Calculated properties

Heusler LiAg2In (Fm-3m, #225) by DFT (LDA) → cell volume (Z = 4) 264.5 Å³
NbRu3B (Pm-3m) by rev-vdW-DF2 → unit-cell volume (5 atoms) 66.83 Å³
CaRhCl6 (R-3m) by DFT-PBEsol (remark: doubtful) → conventional cell volume (hexagonal axes) 719.4 Å³, number of atoms in the cell 24, volume per atom 29.97 Å³
CdZn5STe2Se3 (Cm) by DFT-HSE06 → unit cell volume (Z = 2) 608.7 Å³
La2WN3 (Immm) by DFT-r2SCAN → unit cell volume 190.7 Å³, number of atoms in the cell 12, volume per atom 15.89 Å³
ScNbCo2Bi2 (R3m) by DFT-PBEsol → unit cell volume (hexagonal axes) 338.2 Å³, number of atoms in the cell 18
As3 Sb5 Sc10 Se2 (Pm, #6) by DFT-r2SCAN → unit cell volume (20 atoms) 459.4 Å³
Ba1 P2 Zr1 (R-3m, #166) by SCAN+rVV10 → unit-cell volume (hexagonal axes, 12 atoms) 296.6 Å³
ordered Ba2Zn0.75Cd0.25 (C2/m, #12) by PET-MAD-S 1.6 (machine-learned potential) → volume of the unit cell 1054 Å³, number of atoms in the cell 24
Au8 Ta1 Zr1 (Cmmm, #65) by EAM (force field) (remark: doubtful: it relaxed to a cell whose proportions differ from the given one's by over 8%) → volume of the unit cell (Z = 2) 361.6 Å³
Ga1 In4 N8 Sc3 (P3m1, #156) by PET-OMat-S (machine-learned potential) → unit-cell volume 239.6 Å³, number of formula units Z 1
scandium tantalate (I41md, #109) by DFT-r2SCAN → conventional cell volume 284.6 Å³, number of atoms in the cell 24
SnInPSe (P3m1) by r2SCAN+rVV10 → cell volume V 111.9 Å³, number of atoms in the cell 4, volume per atom 27.97 Å³
Co7 Nb2 (C2/m, #12) by DFT-PBEsol → cell volume V 208.8 Å³, number of atoms in the cell 18
Ag2SnTe3 (Cmc21) by r2SCAN+D3(BJ) → unit-cell volume 791.6 Å³, number of atoms in the cell 24, volume per atom 32.99 Å³
Bi1 Hf4 Hg2 N3 (P-6m2, #187) by DFT-r2SCAN → unit cell volume (10 atoms) 166.1 Å³, volume per atom 16.61 Å³
LiZrIrNi (F-43m) by DFT-PBEsol → cell volume 231.1 Å³, number of formula units Z 4, volume per atom 14.44 Å³
Ag3 Cs1 Gd2 Se5 (Cmcm, #63) by r2SCAN+rVV10 → unit cell volume 1156 Å³, number of formula units Z 4
ordered Mg0.25Zn0.75O (P3m1, #156) by MACE-MPA-0 (machine-learned potential) → unit-cell volume 98.79 Å³, number of atoms in the cell 8
H1 O1 S1 Y1 (P21/m, #11) by DFT-r2SCAN → cell volume (8 atoms) 124.1 Å³
Cu1 Si1 (F-43m, #216) by DFT (LDA) → cell volume V (8 atoms) 142.3 Å³, volume per atom 17.79 Å³
copper ferrite (P4122, #91) by DFT-r2SCAN → cell volume 292.0 Å³, number of formula units Z 4
nickel digermanide (Fm-3m, #225) by PET-OMat-S (machine-learned potential) → conventional cell volume 187.8 Å³, number of formula units Z 4
Be17 Nb2 (R-3m, #166) by DFT-PBEsol → unit-cell volume (hexagonal axes, 57 atoms) 498.2 Å³
Ag1 Ga1 Hg2 S4 (I-42m, #121) by PET-OMat-S (machine-learned potential) → unit cell volume (Z = 2) 391.8 Å³
Ag1 Al1 Se3 Zn1 (P1, #1) by PET-MAD-S 1.6 (machine-learned potential) → cell volume V (6 atoms) 143.9 Å³
As6 Ba3 Ce1 Th2 (C2/m, #12) by r2SCAN+rVV10 → volume of the conventional unit cell (Z = 2) 752.2 Å³
Br2 F2 Te1 (Fmm2, #42) by DFT-r2SCAN → unit cell volume (Z = 4) 569.0 Å³, volume per atom 28.45 Å³
C2 Nb1 Zr1 (R-3m, #166) by DFT (LDA) → unit-cell volume (hexagonal axes, 12 atoms) 140.1 Å³
O5 V1 W1 (Pm, #6) by DFT-PBEsol → unit cell volume 86.97 Å³, number of atoms in the cell 7, volume per atom 12.42 Å³
wurtzite AlP (P63mc) by SevenNet-l3i5 (machine-learned potential) → unit cell volume (4 atoms) 83.44 Å³
Ca4 La1 Sr3 (Im-3m, #229) by PET-OMAD-S (machine-learned potential) → cell volume V (16 atoms) 689.3 Å³, volume per atom 43.08 Å³